Calculated properties

BaAgAuF6 in C2; r2SCAN (remark: signs depend on the cell's orientation); second-harmonic coefficient (d16) -7.31 pm/V; second-harmonic coefficient (d22) 4.54 pm/V; second-harmonic coefficient (d23) 1.60 pm/V; second-harmonic coefficient (d14) -0.48 pm/V
Sc5In2Te2 in Cmce; r2SCAN; states at Fermi level with spin-orbit coupling 0.44 per eV per atom
GdHBr2 in P63/mmc; HSE06; theoretical band gap 4.60 eV
RbAlSbH in R3m, (11-20) facet, 8.7 Å thick film; PBEsol; theoretical smallest direct gap 1.255 eV
Y2MgZrO6 in P21/c, mobile electrons; r²SCAN+SOC; Seebeck coefficient at 600 K (doping 1e+18 per cm³) -637 μV/K; Seebeck coefficient at 600 K (doping 1e+19 per cm³) -439 μV/K; Seebeck coefficient at 600 K (doping 1e+20 per cm³) -248 μV/K; Seebeck coefficient at 600 K (doping 1e+21 per cm³) -97 μV/K
Ba2Sb2Te5 in P21/c, spin-restricted; HSEsol; theoretical band gap 0.86 eV
UH2Br in R-3m; r²SCAN+rVV10; distance to the next valence band of its spin 0.20 eV
C10H6N2O4Se2 in P21/c; r²SCAN+rVV10 shifted to the HSE06 gap; refractive index at 589 nm (along b) 1.35; refractive index at 589 nm (at 11° from c) 1.84; refractive index at 589 nm (at 45° from a) 2.18
Zr2CoNi6 in C2/m; r2SCAN; mean Bader basin volume (Zr) 13.0 Å³; mean Bader basin volume (Co) 12.0 Å³; mean Bader basin volume (Ni) 12.7 Å³
Rb5Br4F in I4; r²SCAN+rVV10; formation energy -2.12 eV per atom
Be3Cd5S8 in R3m; r2SCAN; formation energy -0.84 eV per atom
KSnSe3 in P-1; r²SCAN+rVV10; electron effective mass 0.51 electron masses
Y6Sb3TeSe2 in C2/m; r²SCAN+rVV10; width of hyperbolic range 0.00 eV; mean interband ε2 from 800 to 2500 nm 3.5
MoSn2O6 in P42/mnm, (001) facet, 9.7 Å thick film; r2SCAN; theoretical smallest direct gap 1.920 eV
Ag6MnCl12 in R-3; r²SCAN+U+rVV10; magnetisation 0.030 T; spin polarisation at Fermi level 33 %
TaGe2 (tantalum digermanide) in P3212, substitutional Co impurity at the Ge site, site fraction 1/18; HSE06; substitution energy 0.17 eV
NiCuAu in Cmcm; r2SCAN; absorption of a small sphere in water (400 to 700 nm) 19 μm²/μm³; absorption of a small sphere in water (700 to 1350 nm) 4.7 μm²/μm³
bismite (bismuth trioxide); r²SCAN+rVV10; longitudinal speed of sound 3.43 km/s; transverse speed of sound 1.87 km/s; Debye temperature 240 K; vs observed: Debye temperature 316 K (α)
CsPaGeO5 in C2/c; r2SCAN; mean Bader charge (Cs) 0.86 e; mean Bader charge (Pa) 3.03 e; mean Bader charge (Ge) 2.46 e; mean Bader charge (O) -1.27 e
aluminum(100)/α-In2Se3 monolayer (tetrahedral indium down) contact; r²SCAN+rVV10; unrelaxed work of separation 0.287 J/m²; spacing 3.413 Å; work function of the contact 4.362 eV; change of vacuum level on adding the sheet 1.307 eV
SrMg3TiN4 in Cm; r2SCAN; static dielectric constant 15.5
PtS2O6F2 in P-3; r²SCAN+rVV10; layer ionisation energy 6.50 eV; layer electron affinity 4.52 eV; layer net moment 2 μB per formula unit; layer thickness between outermost nuclei 6.48 Å; layer strain when freed -0.2 %; layer spacing in the crystal 6.98 Å
Ba2SrRuSe6 in R-3; MACE-MPA-0 (machine-learned potential); lowest optical phonon at the zone centre (negative if imaginary) 47.32 cm⁻¹
AlN in Fm-3m, -3% uniaxial strain along [110], other dimensions held; HSE06; theoretical band gap 5.88 eV; vs observed: unstrained AlN (phase not stated): band gap 6.2 eV (298 K, second group's measurement, ±0.1 eV, optical absorption)
W2Mo5CrN8 in P3m1, P substituting for N (site 2 of 8), 12.5% P; PBEsol+DMFT; largest lasting moment of a d shell in the paramagnet 0.384 μB; largest instantaneous moment of a d shell 1.948 μB
CoRuSi in Pnma; r2SCAN; elastic constant (C11) 437 GPa; elastic constant (C12) 184 GPa; elastic constant (C13) 150 GPa; elastic constant (C22) 297 GPa; elastic constant (C23) 148 GPa; elastic constant (C33) 424 GPa
MgMnGa2 in P4/mmm; r2SCAN; resistivity times mean free path along worst axis 14.8 ×10⁻¹⁶ Ω m²
Ge in P43212; r2SCAN; highest polar longitudinal frequency 274 cm-1; vs observed: Ge (Fd-3m): zone-centre LO phonon 301 cm⁻¹ (300 K)
CeAl2Ge2 in P-3m1; r2SCAN; interband ε2 (3 eV) 17; interband ε2 (5 eV) 13
MgBe5S2Te4 in P3m1; HSE06; theoretical smallest direct gap 1.802 eV; hole mass (harmonic mean over directions) 0.419 m_e
SnGe3 in P-4m2; r2SCAN (remark: without LO-TO splitting); highest zone-center phonon 262 cm⁻¹
TmMg2SbN4 in P2/c, Zn on Tm's site; r²SCAN+rVV10, against HSE06's band edges (remark: with a trapped carrier that spread in a larger cell; 4f levels left out); Zn's acceptor level above the valence-band top 0.22 eV; defect's deepest level, from the nearer band edge 0.22 eV